Task: estimate the r2SCAN result for ZnMg₂N₂ in #15.
Answer: unit-cell volume (20 atoms) 232.4 Å³

Task: estimate the rVV10 result for NiSiS₃ in #12.
Answer: unit-cell volume 400.2 Å³ and number of atoms in the cell 20